First-principles data

| compound | space group | case | experimental value | functional | remark | E_f [eV per atom] |
|---|---|---|---|---|---|---|
| TiRh4Zn2Al | P4/mmm | - | - | MS-B86bl | doubtful: it includes the strain energy of another functional's geometry | -0.84 |
| RbW3Cl9 | P-3 | - | - | r2SCAN+U | - | -1.09 |
| Cs2AuBr4 | P4/mmm | - | - | r2SCAN+rVV10 | - | -1.25 |
| K4SSe | R-3m | - | - | DFT (LDA) | doubtful: it includes the strain energy of another functional's geometry | -1.14 |
| Sc5Pd2Pt | I4/mcm | - | - | DFT (r2SCAN) | - | -0.80 |
| Pb2Be4O7 | P63mc | - | - | DFT (PBEsol) | - | -2.09 |
| Sc4C | Cmce | - | - | TM | - | -0.22 |
| Na4Li2O | P-3m1 | - | - | DFT (r2SCAN) | - | -0.66 |
| ordered NaLaSe1.5S0.5 | Cm | - | - | mBEEF | - | -1.98 |
| Ba2MnTaO6 | I4/mmm | - | - | r2SCAN+U | - | -3.08 |
| CuSi | Pm-3m | - | - | DFT (r2SCAN) | - | 0.43 |
| HgC4N2H4Cl2 | C2/m | - | - | r2SCAN+rVV10 | - | -0.18 |
| dimanganese nitride (Mn2N) | P63/mmc | - | - | PET-OMat-S (machine-learned potential) | - | -0.36 |
| NbW2Ir3 | P4/mmm | - | - | DFT (r2SCAN) | - | -0.39 |
| ZrW4Se10 | P-3m1 | - | - | hybrid DFT (HSE06) | doubtful: it includes the strain energy of another functional's geometry | -0.47 |
| La2Bi4O9 | C2 | - | - | DFT (r2SCAN) | - | -2.09 |
| ordered Hf0.5Ti0.5W2N | P4mm | 1 + 1 superlattice | - | DFT (PBEsol) | - | -0.83 |
| LaIrSe3 | Pnma | - | - | DFT (r2SCAN) | - | -1.33 |
| ScSbS3 | Pnma | - | - | r2SCAN+rVV10 | - | -1.16 |
| SrLaIr2Ga2 | P-3m1 | - | - | hybrid DFT (HSE06) | doubtful: it includes the strain energy of another functional's geometry | -0.68 |
| USb2O6 | C2/m | - | - | r2SCAN+rVV10 | - | -2.29 |
| WRe3O | P-3m1 | - | - | DFT (r2SCAN) | - | -0.54 |
| Ga3P4 | Cm | - | - | r2SCAN+rVV10 | - | -0.40 |
| Fe5Co | Cmmm | - | - | rev-vdW-DF2 | doubtful: it includes the strain energy of another functional's geometry | 0.00 |
| Ag3PbF6 | R-3 | - | - | DFT (r2SCAN) | - | -1.58 |
| NaAg2Br2Cl | Cmc21 | - | - | r2SCAN+rVV10 | - | -0.89 |
| calcium hafnate (CaHfO3) | R-3 | - | CaHfO3 (Pnma): formation enthalpy -433 kcal/mol (298 K) | MS-PBEl | - | -3.34 |
| VSbF5 | C2/c | - | - | r2SCAN+U | - | -2.64 |
| Na4BaP2 | R-3m | - | - | PET-MAD-S 1.6 (machine-learned potential) | - | -0.68 |
| AgAl0.733Sc0.267O2 | R-3m | random alloy | - | DFT (r2SCAN) | - | -2.24 |
| ScCuIn | P-62m | - | - | DFT (r2SCAN) | - | -0.43 |
| ordered Hg0.5Zn0.5SiAs1.5P0.5 | Pc | - | - | r2SCANh | - | -0.18 |